Calculated properties

compound; space group; theory; remark; result
CrB-type ScSi; Cmcm; r2SCAN meta-GGA; -; cell volume V (8 atoms) 145.1 Å³
trigonal Ti4Ga2GeC; P-3m1; SevenNet-l3i5 (machine-learned potential); -; unit-cell volume (8 atoms) 122.7 Å³
monoclinic Li4MnVO6; C2/c; PBE+U; -; "cell volume V (Z = 4) 422.4 Å³; volume per atom 8.800 Å³"
W3GaC2; P63/mmc; r2SCAN meta-GGA; -; unit cell volume (Z = 2) 148.7 Å³
trigonal MgZn2O3; P-3m1; MACE-MPA-0 (machine-learned potential); -; "conventional cell volume (6 atoms) 60.02 Å³; volume per atom 10.00 Å³"
MgScPd5Pt; I212121; HSEsol; -; "unit-cell volume 481.3 Å³; number of atoms in the cell 32; volume per atom 15.04 Å³"
Er4WN4; I4/m; r2SCAN meta-GGA; -; "volume of the conventional unit cell 256.5 Å³; number of atoms in the cell 18; volume per atom 14.25 Å³"
orthorhombic Li9Zn2P2F7; Imm2; r2SCAN meta-GGA; -; unit cell volume (80 atoms) 863.2 Å³
RhCo3; P21/m; DFT-LDA; -; cell volume (8 atoms) 87.44 Å³
monoclinic TaNb5N6; C2/m; MACE-MPA-0 (machine-learned potential); -; "volume of the conventional unit cell 261.8 Å³; number of atoms in the cell 24; volume per atom 10.91 Å³"
Mg2Zn3Al; R-3m; DFT (PBEsol); -; "conventional cell volume (hexagonal axes) 298.9 Å³; number of formula units Z 3"
trigonal DyNi2O6; P-31m; CHGNet 0.3.0 (machine-learned potential); -; unit cell volume (9 atoms) 100.4 Å³
tetragonal Ba2HfZrN4; P4mm; DFT (PBEsol); -; cell volume (8 atoms) 142.3 Å³
GeTe; P63/mmc; DFT (PBEsol); -; "cell volume 104.9 Å³; number of atoms in the cell 4"
tetragonal SrCu3O4; P4/mmm; r2SCAN meta-GGA; doubtful; volume of the unit cell (8 atoms) 106.1 Å³
orthorhombic Li3Zr3PdPt2Ga3; Imm2; DFT (PBEsol); -; "cell volume V 369.2 Å³; number of formula units Z 2"
trigonal In2FeCo9N3; P-3m1; DFT (PBEsol); -; "cell volume V 158.7 Å³; number of atoms in the cell 15"
hexagonal Re3Tc; P6_3/mmc; r2SCAN meta-GGA; -; "volume of the conventional unit cell 116.6 Å³; number of atoms in the cell 8"
trigonal Re5Co3H; P3m1; r2SCAN meta-GGA; -; "unit-cell volume 107.5 Å³; number of atoms in the cell 9"
hexagonal TaNbCo3Cu3; P-6m2; DFT (PBEsol); -; volume of the conventional unit cell (8 atoms) 97.54 Å³
monoclinic Pd3Au2Ga2; C2/m; r2SCAN meta-GGA; -; unit-cell volume (Z = 2) 225.0 Å³
monoclinic CsAuSnS3; C2/m; r²SCAN+rVV10; -; "unit cell volume 725.3 Å³; number of atoms in the cell 24"
CdSe; Pmmn; DFT-LDA; -; cell volume V (Z = 6) 362.0 Å³
SrPd2Ge2; I4/mmm; DFT (PBE); -; "unit cell volume 205.0 Å³; number of formula units Z 2; volume per atom 20.50 Å³"
monoclinic KAlP2S7; C2; r2SCAN meta-GGA; -; "cell volume 529.1 Å³; number of atoms in the cell 22; volume per atom 24.05 Å³"
HgCoC4N4Se4; I-4; HSE06 hybrid DFT; -; "conventional cell volume 690.4 Å³; number of atoms in the cell 28; volume per atom 24.66 Å³"
monoclinic Sc4Ga3Si5; Cm; r2SCAN meta-GGA; -; conventional cell volume (Z = 2) 416.0 Å³
ZnSnTe2; R-3m; LDA+SOC; -; "cell volume V (hexagonal axes, 24 atoms) 619.8 Å³; volume per atom 25.82 Å³"
rhombohedral TiVO3; R-3; r2SCAN meta-GGA; -; unit-cell volume (hexagonal axes, 30 atoms) 308.4 Å³
BaAg2As2; I4/mmm; r²SCAN+rVV10; -; "cell volume 231.1 Å³; number of atoms in the cell 10"
NbVW6; Cmmm; r2SCAN meta-GGA; -; cell volume (Z = 2) 252.5 Å³
monoclinic Mg4W3TeO16; C2; HSE06 hybrid DFT; -; volume of the conventional unit cell (Z = 2) 608.6 Å³